Simulation summary

Calculations on ScAl<sub>3</sub>N<sub>4</sub>(010) (Cm) on a ruthenium(10-11) (P6<sub>3</sub>/mmc) substrate with r²SCAN+rVV10 (remark: this method missed its lab check) yield an electronic permittivity of the film along the normal of 4.80.

Calculations on C2/c Nb2O5(100) on monolayer WS2 with r²SCAN+rVV10 (remark: this method missed its lab check) yield an electronic permittivity of the film along the normal of 5.78.

With r²SCAN+rVV10, we obtain for epitaxial strontium hafnate on a germanium(100) substrate, with 0 added O atoms (remark: not checked against measurements) an electronic permittivity of the film along the normal of 4.20.

With r²SCAN+rVV10, we obtain for zirconia(110) (Pca2<sub>1</sub>) on a silver(110) (Fm-3m) substrate (remark: this method missed its lab check) an electronic permittivity of the film along the normal of 5.11.

With r²SCAN+rVV10, we obtain for P4/nmm LaOBr(001) on P63/mmc Co(10-10) (remark: carriers leaked into the film; this method missed its lab check) an electronic permittivity of the film along the normal of 4.27.